formula, symmetry, case, method, calculated energy band gap [eV], expt.
Sr3Ag2O6, "I4/mmm, no. 139", -, HSE, 0.00, -
2H-YCuO2, -, under biaxial strain of -1% in the (0001) plane, GGA-PBEsol, 2.70, unstrained YCuO2 (phase not stated): optical gap = 3.5 eV
As15Te2S16Br15, "P1, no. 1", -, HSE06+D3, 1.97, -
C15H13NiS4, P-1, -, HSE, 1.76, -
Zr4FeCo3, I4/mmm, -, r²SCAN, 0.00, -
KAlSiS4, I-4, -, HSE, 5.00, -
CoFeO3, "R3c, no. 161", -, r2SCANh, 2.63, -
InIrF6, "C2/m, no. 12", -, HSE, 3.56, -
CaAuSb, "P6_3mc, no. 186", uniaxial [1-100] strain of -2.4%, HSE, 0.00, -
LiAg24Ca7F48, "P1, no. 1", -, HSE, 1.08, -
Zr4CON2, "P2/m, no. 10", -, HSE, 0.00, -
Ru3Cu4Co, "Amm2, no. 38", using the Ru3Rh4Co cell parameters, LDA, 0.00, -